DFT results

crystal	space group	functional	result
TaNb5As6	Amm2	PBEsol	unit cell volume 411.1 Å³; number of atoms in the cell 24; volume per atom 17.13 Å³
ZrTiTa2Si2	Amm2	PET-MAD-S 1.6 (machine-learned potential)	volume of the unit cell 201.9 Å³; number of atoms in the cell 12
cubic antiperovskite Ca3SiO	-	PBEsol	unit cell volume (5 atoms) 101.0 Å³
LiPdHg2Bi2	F222	PBE	unit cell volume (24 atoms) 555.6 Å³
K2HgSn	Cmcm	r2SCAN	volume of the unit cell (Z = 4) 601.9 Å³
cubic Laves phase GdIr2	-	optB88-vdW	cell volume (Z = 8) 440.6 Å³; volume per atom 18.36 Å³
NiSi2	I4/mmm	PBEsol	cell volume (Z = 2) 74.70 Å³; volume per atom 12.45 Å³
RbTh2Sb3	P-3m1	r2SCAN+rVV10	cell volume V 223.4 Å³; number of formula units Z 1
Cs2ZnSe2	C2/m	r2SCAN+rVV10	conventional cell volume 432.6 Å³; number of formula units Z 2
KMnCuAs2	I-4m2	r2SCAN	unit cell volume (Z = 2) 220.3 Å³
TlCr3V2S8	Cm	r2SCAN	volume of the conventional unit cell 520.5 Å³; number of formula units Z 2
Cu2BrI	P42cm	r2SCAN+D3(BJ)	unit cell volume 213.7 Å³; number of atoms in the cell 8
Cr6C5	C2/m	r2SCAN	volume of the conventional unit cell 201.7 Å³; number of formula units Z 2
AgCu8	P-31m	PET-OMat-S (machine-learned potential)	unit-cell volume (Z = 1) 112.5 Å³; volume per atom 12.50 Å³
InTe2	P-3m1	MACE-MPA-0 (machine-learned potential)	cell volume V (Z = 1) 92.35 Å³
PtCr7N16	Amm2	r2SCAN	conventional cell volume 413.3 Å³; number of formula units Z 2